DFT results

Formula & Space group & Case & Functional & Remark & Result \\
\hline
hexagonal MgTlY & #189 & - & HSE06+SOC & - & undoped Seebeck coefficient (a, 300 K) -15 μV/K; undoped Seebeck coefficient (a, 600 K) -25 μV/K; undoped Seebeck coefficient (a, 900 K) -28 μV/K; undoped Seebeck coefficient (c, 300 K) -34 μV/K; undoped Seebeck coefficient (c, 600 K) -43 μV/K; undoped Seebeck coefficient (c, 900 K) -34 μV/K \\
orthorhombic Al8Ir2Zn3 & #65 & - & DFT-r2SCAN & - & interband ε2 (3 eV) 15; interband ε2 (5 eV) 9.9 \\
HfAs2 & Pnma & - & DFT-r2SCAN & - & volume 18.7 Å³ per atom \\
orthorhombic Rh3Si4 & #62 & - & DFT-PBEsol & - & resistivity at 300 K (a) 86 μΩ cm; resistivity at 300 K (b) 16 μΩ cm; resistivity at 300 K (c) 34 μΩ cm \\
F-43m GaP(100) on Cmcm InPO4(011) & - & - & r2SCAN+rVV10 & - & shortest distance across 1.96 Å \\
monoclinic Bi10Mo3O24 & #5 & Mo_Bi center, Wyckoff position 4c at (0.24, 0.48, 0.81) & r2SCAN with HSE06 band edges & From another starting structure this defect rearranged the whole cell, so a lower form exists, its energies are upper limits, and its levels may be wrong & transition level above valence band (+3/+2) 2.60 eV; transition level below conduction band (+3/+2) 1.22 eV; transition level above valence band (+2/0) 2.80 eV; transition level below conduction band (+2/0) 1.01 eV; transition level above valence band (0/-1) 3.21 eV; transition level below conduction band (0/-1) 0.61 eV \\
rhombohedral AuBa6Pd2Pt & #146 & - & DFT-r2SCAN & - & states at the Fermi level per eV per atom of its element (Ba 5d) 0.68; states at the Fermi level per eV per atom of its element (Pd 4d) 0.063; states at the Fermi level per eV per atom of its element (Pt 5d) 0.061; states at the Fermi level per eV per atom of its element (Au 5d) 0.022 \\
monoclinic Cl4CsPu & #14 & - & r2SCAN+U & - & energy above hull 34 meV/atom; density 4.10 g/cm³ \\
cubic GaLa3 & #221 & (111) surface plane, top layer GaLa3, then GaLa3 & DFT-r2SCAN & - & work function 2.99 eV \\
triclinic Hf2N2O & #1 & N_i center & DFT-HSE06 & further charges may be stable & transition level above valence band (+3/+2) 0.69 eV; transition level below conduction band (+3/+2) 2.47 eV; transition level above valence band (+2/+1) 0.99 eV; transition level below conduction band (+2/+1) 2.17 eV; transition level above valence band (+1/0) 1.48 eV; transition level below conduction band (+1/0) 1.68 eV \\
trigonal B2O6Rb3Sc & #164 & - & r2SCAN shifted to the HSE06 gap & - & refractive index at 589 nm (across c) 1.73; refractive index at 589 nm (along c) 1.67 \\
rhombohedral ordered Hf0.2Ti0.8C & #166 & -1.5% strain applied along the [11-20] axis & DFT-PBEsol & - & volume 10.3 Å³ per atom \\
tetragonal IrMo2Ta3 & #123 & - & DFT-r2SCAN & - & width of hyperbolic range 0.00 eV; mean interband ε2 from 800 to 2500 nm 52 \\
cubic Ba4O19Sb6 & #197 & Mo_Sb center, at the chemical potential limit most favorable to the defect & r2SCAN with HSE06 band edges & - & formation energy with Fermi level at valence band top (charge +1) 0.10 eV; formation energy with Fermi level at valence band top (charge 0) 1.75 eV; formation energy with Fermi level at valence band top (charge -1) 4.81 eV \\
SrZrSb2 & R3m & - & r2SCAN+rVV10 & - & states at the Fermi level 0.24 per eV per atom \\
cubic Ba4LiO12Sb3 & #229 & - & DFT-r2SCAN & - & vibrational free energy (50 K) 56 meV/atom; vibrational free energy (100 K) 53 meV/atom; vibrational free energy (200 K) 41 meV/atom; vibrational free energy (298 K) 21 meV/atom; vibrational free energy (600 K) -81 meV/atom; vibrational free energy (1000 K) -272 meV/atom \\
rhombohedral Ag6F8Mg & #148 & electron transport & r2SCAN+SOC & The undoped crystal's own electrons and holes change the coefficient by 10 μV/K or more up to 10¹⁸ per cm³ at 900 K, and the second set's often at heavier doping and lower temperature too. Those values hang on the gap, and on giving electrons and holes the same relaxation time. r2SCAN usually makes a gap too narrow. HSE06 gives these bands a gap of 2.28 eV & Seebeck coefficient at 600 K (doping 1e+18 per cm³) -498 μV/K; Seebeck coefficient at 600 K (doping 1e+19 per cm³) -303 μV/K; Seebeck coefficient at 600 K (doping 1e+20 per cm³) -128 μV/K \\
orthorhombic Ga3Mn & #62 & - & DFT-r2SCAN & - & nearest neighbours (Mn–Ga) 2.46 Å \\
orthorhombic Au3Mg2Pd3 & #47 & - & DFT-r2SCAN & - & plasma frequency 5.35 eV; rms Fermi velocity 9.09 ×10⁵ m/s; resistivity times mean free path 16.9 ×10⁻¹⁶ Ω m²; lowest plasma frequency 4.89 eV; highest plasma frequency 5.65 eV; resistivity times mean free path along best axis 15.7 ×10⁻¹⁶ Ω m² \\
ordered Hf0.5Zr0.5O2 & #7 & Si_Hf–Ga_Hf pair, alloy in an ordered configuration & PBE0 & some electrons of Ga_Hf–Si_Hf(-3) may be the host's own & transition level above valence band (-1/-3) 5.52 eV \\
PaBr3 & P-1 & - & r2SCAN+rVV10 shifted to the HSE06 gap & - & calculated onset above band gap 0.11 eV; onset of direct absorption at 10 per μm 1.49 eV; direct absorption at 589 nm 9.7 per μm; efficiency of an ideal solar cell 0.5 μm thick by direct absorption 26.8 % \\
La3B4 & Immm & neutral B vacancy (site 2 of 2), 35-atom cell & HISS & - & density of states within about 0.4 eV of the Fermi level 0.516 states/eV per atom \\
orthorhombic LuNi & #62 & - & DFT-r2SCAN & - & unscreened plasma energy of free electrons 4.07 eV; least unscreened plasma energy over polarisations 3.05 eV; lowest plasmon 14.32 eV; plasmonic quality −ε1/ε2 at 633 nm 0.22; sunlight absorbed by an opaque piece 39 %; daylight through a 10 nm film 24 % \\
tetragonal Mn16Nb7Sn8Ta & #107 & - & r2SCAN+DMFT at 600 K with a fixed double counting & - & magnetic ions' share of the states at the poorer edge of the gap by DMFT, taken as 0 if there is no gap or a wide band sets it 0.00 % \\